Computed values

According to LDA+U, MgZn₄STe₄ [I-4] has an electron effective mass of 0.12 m_e.